DFT results

1. Pm-3m FeCo(110) on R3m BaTiO3(11-20): r2SCAN+rVV10 shortest interfacial contact distance 2.06 Å, interface dipole 1.42 eV
2. Ca₂Ni₃Ge (#166): DFT (r2SCAN) L* value 79, CIELAB a* 2, CIE b* 12, CIELAB chroma C* 12
3. Li₄SeO₅ (#15): DFT (r2SCAN) Li RMS displacement per axis at 298 K 0.109 Å, Se RMS displacement per axis at 298 K 0.066 Å, O RMS displacement per axis at 298 K 0.085 Å
4. CsCd(CO₃)₂ (#15): DFT (r2SCAN) calculated energy gap for the semiconducting spin direction 4.94 eV
5. CuInTi₄Se₈ (#160): DFT (r2SCAN) Néel temperature TN 131 K
6. VCrPt₄ (#47): hybrid DFT (HSE06) DOS near EF (about ±0.2 eV) 0.550 states/eV per atom, spin polarization around the Fermi energy 21.19 %
7. Ir₃Sn₄ (#166): DFT (r2SCAN) Ir 5d projected DOS at the Fermi level (states/eV per Ir atom) 0.43, Sn 5s projected DOS at the Fermi level (states/eV per Sn atom) 0.045, Sn 5p projected DOS at the Fermi level (states/eV per Sn atom) 0.24
8. Sc₄CuZn₂Al (#166): DFT (r2SCAN) reflectivity at 450 nm 47 %, reflectivity at 550 nm 49 %, reflectivity at 633 nm 51 %, reflectivity at 650 nm 51 %
9. BaY2GeN4 (Cmcm): DFT (r2SCAN) maximum phonon wavenumber 809 1/cm, highest longitudinal-optic mode frequency at the Brillouin zone centre 809 1/cm, phonon band centre 308 1/cm, first-moment Debye temperature 591 K, largest phonon band gap 133 1/cm, zero-point energy (ZPE) 57.3 meV atom⁻¹
10. SrCoF₄ (#88): r2SCAN+U total magnetic moment per atom 0.0 μ_B/atom
11. ScOCl (scandium oxychloride), I dopant on a Cl site in a sheet, 1/8 substitution: hybrid DFT (HSE06) calculated maximum gap around the Fermi energy 4.592 eV, calculated E_gap (HOMO-LUMO) 4.592 eV
12. thiospinel nickel cobalt sulfide: DFT (r2SCAN) SC transition temperature (mu star = 0.10) 0.36 K, SC transition temperature (mu star = 0.16) 0.00 K
13. Mg₂CuSi₂ (#12): DFT (r2SCAN) plasma energy ħω_p 4.56 eV, vF,rms 7.46 ×10⁵ m/s, λ × ρ0 18.7 ×10⁻¹⁶ Ω m², minimum unscreened plasma frequency 3.48 eV, ħω_p (max) 5.43 eV, electrical resistivity times electron mean free path (ρ·λ) for transport along the best axis 13.9 ×10⁻¹⁶ Ω m²
14. BiMg2GaO6 (R3): r2SCAN shifted to the HSE06 gap ordinary index no at 589 nm (E ⊥ c) 2.21, refractive index n in the crystallographic c direction at λ = 589 nm 2.19
15. Hf₅TiC₆ (#164), neutral B interstitial, relative to the pure elements, supercell of 36 atoms: hybrid DFT (HSE06) (remark: doubtful: it includes the strain energy of another functional's geometry) defect formation energy 1.2 eV
16. wolframite-type indium niobate: a search for hops corrected in HSE06 (with a learned potential, which alone relaxed some or all structures) Em (H_i, 3D, HSE06) 0.95 eV